- Fe17Mn12 (I-43m): PBEsol+DMFT at 600 K with a fixed double counting magnetic-ion contribution to the states at the poorer edge of the DMFT gap (0 if there is no gap or a wide band sets it) 0.00 %, DMFT lasting moment m averaged over the Mn sites 0.86 Bohr magnetons
- MoTa3S8 (Cm): PBEsol+DMFT at 600 K with a fixed double counting magnetic-ion contribution to the states at the poorer edge of the DMFT gap (0 if there is no gap or a wide band sets it) 0.00 %
- Au2Mn3Th (P6/mmm), double counting: fixed, kelvin: 600: r2SCAN+DMFT at 600 K with a fixed double counting magnetic-ion contribution to the states at the poorer edge of the DMFT gap (0 if there is no gap or a wide band sets it) 0.00 %
- Zn5Fe6 (C2/m), u: 6.6, double counting: fixed, bands: pbesol, kelvin: 600: PBEsol+DMFT at 600 K with U = 6.6 eV and a fixed double counting magnetic-ion contribution to the states at the poorer edge of the DMFT gap (0 if there is no gap or a wide band sets it) 0.00 %
- Ti3CaLi2Sb2Te3 (R3m), double counting: fixed, bands: r2scan, kelvin: 600: r2SCAN+DMFT at 600 K with a fixed double counting magnetic-ion contribution to the states at the poorer edge of the DMFT gap (0 if there is no gap or a wide band sets it) 0.00 %
- Mn2Ti3C (R32), double counting: fixed, bands: r2scan, kelvin: 600: r2SCAN+DMFT at 600 K with a fixed double counting magnetic-ion contribution to the states at the poorer edge of the DMFT gap (0 if there is no gap or a wide band sets it) 0.00 %
- CoLaC (P4/mmm), double counting: fixed, bands: pbesol, kelvin: 600: PBEsol+DMFT at 600 K with a fixed double counting magnetic-ion contribution to the states at the poorer edge of the DMFT gap (0 if there is no gap or a wide band sets it) 0.00 %
- Pd3Se (Cmcm): PBEsol+DMFT at 600 K with a fixed double counting magnetic-ion contribution to the states at the poorer edge of the DMFT gap (0 if there is no gap or a wide band sets it) 0.00 %
- Mn2Mo (P63/mmc), double counting: fixed, bands: r2scan, kelvin: 600: r2SCAN+DMFT at 600 K with a fixed double counting magnetic-ion contribution to the states at the poorer edge of the DMFT gap (0 if there is no gap or a wide band sets it) 0.00 %
- Nb2AlO6 (P42/mnm), double counting: following, bands: r2scan, kelvin: 600: r2SCAN+DMFT at 600 K magnetic-ion contribution to the states at the poorer edge of the DMFT gap (0 if there is no gap or a wide band sets it) 0.00 %